First-principles data

CsTlO2 [P63/mmc] by r2SCAN+rVV10 -> unit cell volume 143.5 Å³, number of formula units Z 2, volume per atom 17.94 Å³
Ni5Zr3Te6 [P31m] by r2SCAN+rVV10 -> volume of the unit cell 321.9 Å³, number of formula units Z 1
Ni2MnIn [Fm-3m] by BLYP -> conventional cell volume 234.1 Å³, number of formula units Z 4
C14H12Ag2F6N4O4 [P-1] by HSE06+D3(BJ) -> unit cell volume 445.4 Å³, number of atoms in the cell 42, volume per atom 10.61 Å³
TaO2(OCN) [P21] by r2SCAN -> unit cell volume (12 atoms) 180.1 Å³
PdGe2 [Pnnm] by r2SCAN -> cell volume V 105.5 Å³, number of formula units Z 2
MgP2O6 [P-31m] by PBEsol -> unit-cell volume 78.49 Å³, number of atoms in the cell 9, volume per atom 8.721 Å³
BaSr3O4 [Pm-3m] by HSE06 -> unit cell volume 145.8 Å³, number of formula units Z 1, volume per atom 18.23 Å³